Calculated properties

SrHgHf2O6 (space group Cmcm) by DFT-r2SCAN → total moment μ_tot 0.00 μB per formula unit
W₂YbLiO₈ (space group P2/c) by HSEsol → total moment μ_tot 1.00 μB per formula unit
Ni₂Cu₄SiGeO₁₀ (space group Cm) by DFT (LDA) (remark: another spin order may be lower) → total moment μ_tot 3.11 μB per formula unit
MoTa₄CN₄ (space group C2) by DFT-r2SCAN → total moment μ_tot 0.00 μB per formula unit